{"compound": "BaS3O9", "space_group": "P2/c", "method": "HSE", "net magnetic moment μ [Bohr magnetons per atom]": 0.00}
{"compound": "V4W4Cr", "space_group": "I4/mmm", "method": "r²SCAN", "interband part of Im ε(ω) at a photon energy of 3 eV": 21, "interband part of Im ε(ω) at a photon energy of 5 eV": 18}